Calculated properties

r2SCAN+U predicts that LaCoTeO6 (P312, No. 149) has a mean on site force constant (La) of 152 N/m, a mean on site force constant (Co) of 493 N/m, a mean on site force constant (Te) of 736 N/m and a mean on site force constant (O) of 239 N/m.